* orthorhombic ScGe2 (010) grown on orthorhombic CrB (010): r²SCAN+rVV10 W_sep 4.25 J/m², minimum interfacial distance 2.33 Å